CaCoPtGe2 (space group No. 119) by DFT (r2SCAN) => DOS at E_F with SOC 0.35 per eV per atom
ZnCrP2O7 (space group No. 2), at 600 K by r²SCAN+U => percentage ratio of third-order to harmonic forces under classical thermal sampling 18, percentage of the inverse lifetime of heat-carrying phonons due to four-phonon collisions 26, off-diagonal contribution to lattice thermal conductivity in percent 43